Calculated properties

formula	symmetry	functional	result
CaLa4Ti4O15	P-3c1, trigonal	PBEsol	volume of the unit cell (48 atoms) 569.8 Å³; volume per atom 11.87 Å³
Sr3NpZr2N6	C2/m, monoclinic	r2SCAN	volume of the unit cell 365.8 Å³; number of formula units Z 2
GeSiN2O	Cm, monoclinic	r2SCAN	volume of the unit cell 128.2 Å³; number of formula units Z 2
SiTe2O8	P21, monoclinic	r²SCAN+rVV10	volume of the unit cell (22 atoms) 232.8 Å³; volume per atom 10.58 Å³